Computed values

- monoclinic F<sub>4</sub>MnTl (C2/c): r2SCAN+U absolute value of the spin moment μ<sub>S</sub> at the Mn site (SOC included) 3.29 μ_B, total spin magnetization with SOC 4.00 μB per formula unit
- monoclinic Br<sub>6</sub>CrK<sub>2</sub>Sn (P2<sub>1</sub>/c): r2SCAN+U+rVV10 absolute value of the spin moment μ<sub>S</sub> at the Cr site (SOC included) 3.57 μ_B, total spin magnetization with SOC 4.00 μB per formula unit
- hexagonal Al<sub>4</sub>CoU (P-62m): r²SCAN absolute value of the spin moment μ<sub>S</sub> at the U site (SOC included) 1.84 μ_B
- Cs3UCl7 (Cm): r2SCAN+U absolute value of the spin moment μ<sub>S</sub> at the U site (SOC included) 1.77 μ_B, total spin magnetization with SOC 1.89 μB per formula unit
- tetragonal Au<sub>2</sub>Gd<sub>5</sub>Sb (I4/mcm): r²SCAN absolute value of the spin moment μ<sub>S</sub> at the Gd site (SOC included) 7.36 μ_B, total spin magnetization with SOC 40.02 μB per formula unit
- HgCr2O4 (Fd-3m): r2SCAN+U absolute value of the spin moment μ<sub>S</sub> at the Cr site (SOC included) 2.50 μ_B, total spin magnetization with SOC 6.00 μB per formula unit
- monoclinic BiCuF<sub>5</sub> (C2/c): r2SCAN+U absolute value of the spin moment μ<sub>S</sub> at the Cu site (SOC included) 0.79 μ_B
- trigonal Co<sub>2</sub>Ga<sub>2</sub>Sn (P-3m1): r²SCAN absolute value of the spin moment μ<sub>S</sub> at the Co site (SOC included) 0.60 μ_B
- CrSn2F6 (C2/c): r2SCAN+U+rVV10 absolute value of the spin moment μ<sub>S</sub> at the Cr site (SOC included) 3.12 μ_B, total spin magnetization with SOC 4.00 μB per formula unit
- hexagonal CoIn<sub>3</sub>Sn<sub>2</sub>Y<sub>3</sub> (P-62m): r²SCAN absolute value of the spin moment μ<sub>S</sub> at the Co site (SOC included) 1.29 μ_B
- Yb2NCl3 (P-1): r²SCAN absolute value of the spin moment μ<sub>S</sub> at the Yb site (SOC included) 0.25 μ_B, absolute value of the spin moment μ<sub>S</sub> at the N site (SOC included) 0.14 μ_B, total spin magnetization with SOC 0.81 μB per formula unit
- trigonal F<sub>6</sub>Fr<sub>2</sub>Np (P-3m1): r2SCAN+U absolute value of the spin moment μ<sub>S</sub> at the Np site (SOC included) 2.45 μ_B, total spin magnetization with SOC 2.87 μB per formula unit
- monoclinic Cs<sub>2</sub>Np<sub>2</sub>Se<sub>6</sub>U (C2/m): r2SCAN+rVV10 absolute value of the spin moment μ<sub>S</sub> at the U site (SOC included) 1.91 μ_B, absolute value of the spin moment μ<sub>S</sub> at the Np site (SOC included) 3.52 μ_B
- orthorhombic BiFe<sub>2</sub>Y<sub>6</sub> (Immm): r²SCAN absolute value of the spin moment μ<sub>S</sub> at the Y site (SOC included) 0.19 μ_B, total spin magnetization with SOC 1.90 μB per formula unit
- monoclinic Fe<sub>2</sub>RaSe<sub>3</sub> (Pm): r2SCAN+rVV10 absolute value of the spin moment μ<sub>S</sub> at the Fe site (SOC included) 3.19 μ_B
- trigonal BiIrO<sub>6</sub>Zr (P-31c): r²SCAN absolute value of the spin moment μ<sub>S</sub> at the Ir site (SOC included) 0.69 μ_B, total spin magnetization with SOC 1.71 μB per formula unit